Computed values

MACE-MPA-0 (machine-learned potential) run on V₂S₃ (vanadium(III) sulfide) (R3̄c) finished: volume of the unit cell (hexagonal axes) = 481.2 Å³, number of atoms in the cell = 30
Stillinger-Weber (force field) run on Cd4TeSe3 (P-43m) finished: volume of the unit cell (8 atoms) = 233.5 Å³
r²SCAN run on Ca₂Rh₄PtB₄ (Fmmm) finished: volume of the unit cell (Z = 4) = 604.6 Å³
r²SCAN run on CaO (calcium oxide) (P6₃/mmc) finished: volume of the unit cell (8 atoms) = 110.7 Å³
r²SCAN+rVV10 run on WTe₂ (tungsten ditelluride) (Pmn2₁) finished: volume of the unit cell = 315.5 Å³, number of atoms in the cell = 12
r²SCAN+D3(BJ) run on C₂₈H₂₆Pb₂ (P1̄) finished: volume of the unit cell = 581.7 Å³, number of atoms in the cell = 56
SevenNet-l3i5 (machine-learned potential) run on CuZnP₂O₇ (C2) finished: volume of the unit cell (22 atoms) = 249.2 Å³
PET-MAD-S 1.6 (machine-learned potential) run on Sr₂PtH₆ (Cmce) finished: volume of the unit cell = 437.1 Å³, number of formula units Z = 4, volume per atom = 12.14 Å³
HSE06 run on Zn₂SnO₄ (zinc orthostannate) (Cmmm) finished: volume of the unit cell (14 atoms) = 164.3 Å³
PBEsol run on BAlSb2 (P3m1) finished: volume of the unit cell (Z = 1) = 92.75 Å³, volume per atom = 23.19 Å³
PBEsol run on LaCoSi (P4/nmm) finished: volume of the unit cell (Z = 2) = 114.5 Å³, volume per atom = 19.09 Å³
r²SCAN+rVV10 run on ordered AgInTe₀.₅S₁.₅ (C2) finished: volume of the unit cell = 419.7 Å³, number of atoms in the cell = 16, volume per atom = 26.23 Å³
r²SCAN run on RbKCaF₄ (I4mm) finished: volume of the unit cell = 265.9 Å³, number of formula units Z = 2
HSEsol run on TaNbPt (Fmmm) finished: volume of the unit cell (24 atoms) = 412.5 Å³, volume per atom = 17.19 Å³
r²SCAN+rVV10 run on CsTl2AcBr6 (R3) finished: volume of the unit cell (hexagonal axes) = 1269 Å³, number of formula units Z = 3
r²SCAN run on C15 MgCu₂ finished: volume of the unit cell (Z = 8) = 336.7 Å³, volume per atom = 14.03 Å³
r²SCAN run on RbNb₄O₆ (P4/mmm) finished: volume of the unit cell (Z = 1) = 143.9 Å³
r²SCAN run on Ti2Co3Cu (R-3m) (remark: doubtful: the cells may be in different spin or electronic states, so their differences needn't come from the stated change) finished: volume of the unit cell (hexagonal axes) = 229.9 Å³, number of formula units Z = 3, volume per atom = 12.77 Å³
HSE06 run on K₃InP₂ (Ibam) finished: volume of the unit cell (24 atoms) = 760.6 Å³
SevenNet-0 (machine-learned potential) run on LiAgPbF₆ (P312) finished: volume of the unit cell = 134.8 Å³, number of formula units Z = 1
LDA run on SrSe₂ (C2/m) finished: volume of the unit cell = 156.3 Å³, number of atoms in the cell = 6
r²SCAN run on CaSmAl₄ (F4̄3m) finished: volume of the unit cell (24 atoms) = 504.0 Å³
PBEsol run on ZrF4 (Fdd2) finished: volume of the unit cell = 612.2 Å³, number of atoms in the cell = 40, volume per atom = 15.30 Å³
r²SCAN+U+rVV10 run on ordered Rb₁.₅Li₀.₅CoBr₄ (P3̄m1) finished: volume of the unit cell (14 atoms) = 451.5 Å³